Calculated properties

## P4/nmm PrOCl(001) on I-4 Cu2ZnSnSe4(001), fit 2
r²SCAN+rVV10 results
work of separation: 0.407 J/m²
shortest distance across: 2.64 Å
interface dipole: -0.231 eV

## tetragonal Zr3GeO8 (001)/orthorhombic Si2N2O (110) stack
r²SCAN+rVV10 results
work of separation: 2.69 J/m²
shortest distance across: 1.66 Å
interface dipole: -0.539 eV

## perovskite CaSnO3 (010)/olivine-type Ca2GeO4 (010) stack
r²SCAN+rVV10 results
work of separation: 1.61 J/m²
shortest distance across: 2.04 Å
interface dipole: 0.808 eV

## Ir(001) on Pt-ended PtCoO2(0001) (delafossite structure)
r²SCAN+rVV10 results
work of separation: 6.03 J/m²
work of adhesion (at most twice the metal's surface energy): 6.03 J/m²
contact angle: 46 degrees
spacing: 2.20 Å

## tetragonal CdZnTe2 (100) [zincblende (110)]/orthorhombic CaZrO3 (100) stack
r²SCAN+rVV10 results
work of separation: 0.516 J/m²
shortest distance across: 2.21 Å
interface dipole: 0.790 eV

## cubic PbSe (100)/tetragonal BiOCl (001) stack
r²SCAN+rVV10 results
work of separation: 0.27 J/m²
shortest distance across: 3.30 Å

## Rh(001) on WO3(010) (monoclinic tungsten trioxide structure)
r²SCAN+rVV10 results
remark: this method failed a lab check: a work of adhesion's change between two substrates
work of separation: 0.970 J/m²
work of adhesion (at most twice the metal's surface energy): 0.967 J/m²
contact angle: 133 degrees

## Pm-3m LaZn(100) on Pnma TiSi(110), fit 2
r²SCAN+rVV10 results
work of separation: 2.48 J/m²
shortest distance across: 2.36 Å
contact potential: -0.316 eV

## cubic GaSb (100)/tetragonal BiOF (001) stack
r²SCAN+rVV10 results
work of separation: 0.438 J/m²
shortest distance across: 2.06 Å
interface dipole: 0.942 eV

## tetragonal MoSi2 (110)/InSe (0001) (P63/mmc) stack
r²SCAN+rVV10 results
remark: this method failed a lab check: work of separation
work of separation: 0.600 J/m²

## orthorhombic YF3 (101)/cubic Ge (111) stack
r²SCAN+rVV10 results
work of separation: 0.61 J/m²
shortest distance across: 1.89 Å
interface dipole: -0.69 eV

## cubic MgAg (111)/hexagonal ZrNi3 (0001) stack
r²SCAN+rVV10 results
work of separation: 2.64 J/m²
shortest distance across: 2.57 Å
contact potential: -0.80 eV

## rhombohedral LiCoO2 (10-14)/cubic GaAs (110) stack, fit 2
r²SCAN+rVV10 results
work of separation: 1.09 J/m²
shortest distance across: 1.95 Å
interface dipole: -0.481 eV

## MAX-phase Ti2AlN (0001)/rhombohedral TlBiTe2 (0001) stack
r²SCAN+rVV10 results
remark: this method failed a lab check: work of separation
work of separation: 2.41 J/m²

## body-centered tetragonal In (101)/antifluorite Ir2P (111) stack
r²SCAN+rVV10 results
work of separation: 2.43 J/m²
shortest distance across: 2.66 Å
contact potential: -1.12 eV

## I-42d CuAlSe2(110) on R-3m RbTbSe2(10-11)
r²SCAN+rVV10 results
work of separation: 0.363 J/m²
shortest distance across: 2.38 Å
interface dipole: 1.26 eV

## cubic BAs (110)/cubic CdSe (110) stack
r²SCAN+rVV10 results
work of separation: 0.759 J/m²
shortest distance across: 2.08 Å
interface dipole: 0.500 eV

## trigonal Zr5Te6 (10-11)/hexagonal La10Si8O3 (10-10) stack
r²SCAN+rVV10 results
work of separation: 1.19 J/m²
shortest distance across: 2.24 Å
contact potential: 1.63 eV

## R-3 CrGeTe3(0001) on I4/mcm TlSe(110)
r²SCAN+rVV10 results
work of separation: 0.24 J/m²
shortest distance across: 3.76 Å
interface dipole: 0.17 eV

## fcc Cu (100)/tetragonal Ca4As2O (001) stack
r²SCAN+rVV10 results
remark: this method failed a lab check: work of separation
work of separation: 1.28 J/m²

## hexagonal TaB2 (0001)/orthorhombic Ca2Ga2O5 (110) stack
r²SCAN+rVV10 results
remark: this method failed a lab check: work of separation
work of separation: 1.83 J/m²

## Ni (111)/bixbyite-type Sc2O3 (110) interface
r²SCAN+rVV10 results
remark: this method failed a lab check: a work of adhesion's change between two substrates
work of separation: 1.41 J/m²
work of adhesion (at most twice the metal's surface energy): 1.41 J/m²
contact angle: 116 degrees

## monoclinic MoO2 (10-1)/hexagonal Ru (0001) stack, fit 2
r²SCAN+rVV10 results
work of separation: 2.53 J/m²
shortest distance across: 1.99 Å
contact potential: 1.10 eV

## Bi (0001)/SrO-terminated cubic perovskite-type SrTiO3 (001) interface
r²SCAN+rVV10 results
remark: this method failed a lab check: a work of adhesion's change between two substrates
work of separation: 0.33 J/m²
work of adhesion (at most twice the metal's surface energy): 0.33 J/m²
contact angle: 86 degrees

## P42/mnm MgF2(100) on Cmce Ba5Sb4(100)
r²SCAN+rVV10 results
work of separation: 0.768 J/m²
shortest distance across: 2.58 Å
interface dipole: 0.163 eV

## cubic Nb3Al2C (100)/cubic CaTe (100) stack
r²SCAN+rVV10 results
remark: this method failed a lab check: work of separation
work of separation: 1.18 J/m²

## orthorhombic W2C (010)/orthorhombic Ag2GeO3 (010) stack
r²SCAN+rVV10 results
remark: this method failed a lab check: work of separation
work of separation: 3.29 J/m²

## F-43m ScAuSn(100) on Pnma Ca2GeO4(101)
r²SCAN+rVV10 results
work of separation: 1.13 J/m²
shortest distance across: 2.10 Å
interface dipole: 2.95 eV

## cubic RuSi (110)/trigonal Si3N4 (10-10) stack
r²SCAN+rVV10 results
work of separation: 2.45 J/m²
shortest distance across: 1.76 Å
interface dipole: 1.05 eV

## monoclinic Co2Al9 (001)/orthorhombic SiS2 (010) stack
r²SCAN+rVV10 results
remark: this method failed a lab check: work of separation
work of separation: 0.47 J/m²

## P-6m2 TaN(10-10) on I-42d AgGaS2(101)
r²SCAN+rVV10 results
remark: this method failed a lab check: work of separation
work of separation: 0.74 J/m²

## Pca21 HfO2(210) on P-3m1 MgBe2N2(0001)
r²SCAN+rVV10 results
work of separation: 1.38 J/m²
shortest distance across: 1.56 Å
interface dipole: 0.259 eV